DFT results

compound  space group  case  method  remark  result
Ir2VTa5  #115  -  DFT (r2SCAN)  -  formation energy from the elements -0.52 eV/atom
N2TeSe2  #12  -  DFT (r2SCAN)  -  r2SCAN gap without SOC 0.70 eV
Br  Cmce  -  r²SCAN+rVV10  -  Br 4p orbital occupancy per atom 5.0; Br 4p-band center vs. VBM (occupied states) -2.31 eV
1T-hafnium(IV) sulfide  -  -  r²SCAN+rVV10 and r²SCAN  -  Fröhlich polaron constant α of conduction electrons 1.56; e⁻ polaron binding energy 56 meV; e⁻ polaron eff. mass 0.92 m₀; hole–LO-phonon Fröhlich coupling αh 1.83; polaronic binding energy of a hole 69 meV; mean polar LO phonon energy 36 meV
AZTS  #5  -  DFT (PBEsol)  -  energy relative to the I-42m ordering -18.28 meV per atom
SrCu2GeS4  P3221  (0001) surface, ending in half a plane of Sr over S, from the bulk band edges  hybrid DFT (HSE06)  -  surface ionisation energy 4.31 eV
VNbCu6Te8  #111  H interstitial, growth conditions giving the lowest defect formation energy  r²SCAN+rVV10 with HSE06 band edges  -  formation energy (EF = Eg/2) 1.79 eV
CdZnSe2  I-42d  Se on Cd's site  hybrid DFT (HSE06)  further charges may be stable  transition level ε(2+/+) measured from the VBM 0.09 eV; transition level ε(2+/+) measured down from the CBM 1.81 eV; transition level ε(+/0) measured from the VBM 0.45 eV; transition level ε(+/0) measured down from the CBM 1.45 eV; transition level ε(0/2-) measured from the VBM 1.80 eV; transition level ε(0/2-) measured down from the CBM 0.10 eV